Calculated properties

Compound; Symmetry; Theory; Bulk modulus K [GPa]
rhombohedral K₃(CO₃)F; R3̄c; r2SCAN; 35
Ti3Mn2Pd; P4/mmm; r2SCAN; 186
tetragonal lanthanum titanium germanide LaTiGe; P4/nmm; r2SCAN; 64
monoclinic SnTeSe; C2/m; r2SCAN+rVV10; 29